Calculated properties

formula	symmetry	system	functional	linear specific heat coefficient γ [mJ/(mol K²)]
Ti3MoCN3	Pmm2	-	PBEsol+DMFT	9.184
TiZn2Al5	C2/m	-	PBEsol+DMFT	6.272
HfNb₂O₄	I4₁/amd, No. 141	cell parameters taken from HfV₂O₄	PBEsol+DMFT	5.439
Ti5Co4Al	P4/mmm	-	PBEsol+DMFT	52.75
CoCuAl₄	C2/m, No. 12	-	PBEsol+DMFT	4.962
Ta₂WVTe₈	P3m1, No. 156	biaxial ε_∥ = -1.6%, (0001) plane	PBEsol+DMFT	37.46
Fe₅S₄	I4/m, No. 87	-	PBEsol+DMFT	100.98
Ca₃TiN₃	Cmcm, No. 63	-	PBEsol+DMFT	4.389
Ti₂Ru	Cmcm, No. 63	-	PBEsol+DMFT	6.786
PdPtNi₂GeSi	P4mm, No. 99	-	PBEsol+DMFT	2.484
WMoRu2	P4/mmm	-	PBEsol+DMFT	11.444
Pt₂Cu	-	slab cut parallel to the (0001) plane, around 13 angstroms thick, outermost platinum swapped out for palladium	PBEsol+DMFT	7.494
Hf2IrCo3	R-3m	-	PBEsol+DMFT	30.720
BaNi₃Ga₂	P6/mmm, No. 191	-	PBEsol+DMFT	5.940
CrMo₂Co₅	Cmmm, No. 65	-	PBEsol+DMFT	39.448
Ti2TaN3	Immm	-	PBEsol+DMFT	6.660